* VRh in Cmmm, -0.8% uniaxial strain along [001]: GGA-PBEsol lowest optical phonon at the zone centre (negative if imaginary) 140.5 cm⁻¹
* GeS2 in P63mc, on the lattice of TiS2: r²SCAN+D3(BJ) (remark: without LO-TO splitting) highest zone-center phonon frequency 417 cm-1
* La3PS6 in Cmc21: r²SCAN+rVV10 hole mass (along c) 0.76 m_e, hole mass (along a) 3.2 m_e, hole mass (along b) 12 m_e
* CaSi/Si(111) interface, with Se segregated at the interface: r²SCAN interface energy -0.16 J/m²
* Ag2RuO4 in C2/m: r²SCAN interband ε2 (0.5 eV) 21, interband ε2 (0.75 eV) 28, interband ε2 (1 eV) 28, interband ε2 (1.25 eV) 20, interband ε2 (1.5 eV) 14, interband ε2 (2 eV) 12
* CaAg6Sn2 in P4/mmm: r²SCAN absorption of a small sphere in water (400 to 700 nm) 20 μm²/μm³, absorption of a small sphere in water (700 to 1350 nm) 6.6 μm²/μm³
* SnCl4·8H2O in C2/c: r²SCAN+rVV10 shifted to the HSE06 gap onset of direct absorption at 1 per μm 5.28 eV, computed onset above band gap 0.25 eV, onset of direct absorption at 10 per μm 5.58 eV, direct absorption at 589 nm 0.00 per μm, efficiency of an ideal solar cell 0.5 μm thick by direct absorption 0.0 %
* stannite CZGS, hole carriers: r²SCAN with spin–orbit coupling (remark: The undoped crystal's own electrons and holes change the coefficient by 10 μV/K or more up to 10¹⁹ per cm³ at 900 K, and the second set's often at heavier doping and lower temperature too. Those values hang on the gap, and on giving electrons and holes the same relaxation time. r2SCAN usually makes a gap too narrow. HSE06 gives these bands a gap of 1.64 eV) Seebeck coefficient at 600 K (doping 1e+18 per cm³) 662 μV/K, Seebeck coefficient at 600 K (doping 1e+19 per cm³) 468 μV/K, Seebeck coefficient at 600 K (doping 1e+20 per cm³) 278 μV/K, Seebeck coefficient at 600 K (doping 1e+21 per cm³) 129 μV/K
* TaAl5 in P4/mmm: HSE volume 16.5 Å³/atom
* Cu3Ag3Al2 in Pmm2, 1/1 superlattice: EAM (force field) shear modulus (Hill average) 31.51 GPa, Young's modulus (Hill average) 86.43 GPa, highest zone-centre vibration of the computed cell 274.4 cm⁻¹, Poisson's ratio (Hill average) 0.372, longitudinal speed of sound in a polycrystal 4.483 km/s, transverse speed of sound in a polycrystal 2.026 km/s
* Tl2PbSnF6 in P1: r²SCAN nearest neighbours (Sn–F) 2.08 Å, nearest neighbours (Pb–F) 2.19 Å, nearest neighbours (Tl–F) 2.63 Å
* Sr3Ag2Zn2P4 in P-3m1, (10-10)-plane biaxial strain: -2.4%: vdW-DF-cx density of states within about 0.4 eV of the Fermi level 0.069 states/eV per atom
* chalcopyrite copper gallium disulfide, Co-on-Cu substitution (CoCu): r²SCAN with HSE06 band edges transition level above valence band (+1/0) 1.05 eV, transition level below conduction band (+1/0) 1.10 eV
* SrNi2TeO6 in R3: r²SCAN+U gap slope with pressure 10.2 meV/GPa, computed gap slope with log volume -1.39 eV, computed least direct gap slope with log volume -1.62 eV, log moment slope with log volume 0.09, hydrostatic bulk modulus 137 GPa
* Ti2AuSi2 in P4/mbm: r²SCAN states at the Fermi level 0.50 per eV per atom
* LaRuSb2 in P4/nmm: r²SCAN+rVV10 resistivity times mean free path along worst axis 44.3 ×10⁻¹⁶ Ω m²
* ScRh3B2 in P6/mmm, +3% shear strain between [0001] and [1-100]: HSE density of states within about 0.2 eV of the Fermi level 0.284 states/eV per atom, energy relative to the unstrained cell 4.432 meV/atom, shear stress 3.814 GPa
* Ba3HfTi2O9 in P-3m1, conduction electrons: r²SCAN with spin–orbit coupling Seebeck coefficient at 900 K (doping 1e+18 per cm³) -768 μV/K, Seebeck coefficient at 900 K (doping 1e+19 per cm³) -570 μV/K, Seebeck coefficient at 900 K (doping 1e+20 per cm³) -373 μV/K, Seebeck coefficient at 900 K (doping 1e+21 per cm³) -181 μV/K
* IrRuPt2O8 in Immm: HSEsol (remark: doubtful: the cells may be in different spin or electronic states, so their differences needn't come from the stated change) highest zone-centre vibration of the computed cell 832.6 cm⁻¹
* Tb3Ni13B2 in P6/mmm: r²SCAN resistivity times mean free path along worst axis 21.4 ×10⁻¹⁶ Ω m²
* stannite CCdTS: r²SCAN density 4.76 g/cm³, energy above competing phases 6 meV/atom, cohesive energy 3.52 eV/atom; vs lab value: density = 4.77 g/cm³ (tetragonal, calculated from X-ray cell)
* LaGaOSe2 in Pca21: r²SCAN formation energy -2.06 eV/atom
* CuMnSn2Te5 in Cmc21: r²SCAN+rVV10 sizes of spin moments (with spin-orbit coupling, Mn) 3.85 μB, net spin moment (with spin-orbit coupling) 3.21 μB per formula unit
* CsK2WF6 in P21/c: r²SCAN+U magnetisation 0.18 T